[HSE06] CaIn2O4 (Cmcm): ion-clamped dielectric constant = 4.02, refr. index = 2.01, n_max − n_min = 0.053, reflectance R (hν < E_g) = 0.112, α_e = 10.6 Å³ per formula unit
[r2SCAN and r2SCAN+rVV10] BaGaAlTe4 (P4/nbm): ion-clamped dielectric constant = 6.85, lattice contribution to the static dielectric constant = 3.31, refr. index = 2.62, n_max − n_min = 0.296, reflectance R (hν < E_g) = 0.200, α_e = 38.4 Å³ per formula unit